Computed values

formula & space group & case & method & phonon-limited TCR at 300 K (r2SCAN, including any SOC correction) [% per K] \\
\hline
C3 Hf1 Ta2 & P-3m1, no. 164 & spin-orbit: if heavy & Ziman's formula (on r2SCAN's electron-phonon coupling, with PBEsol's spin-orbit correction) & 0.415 \\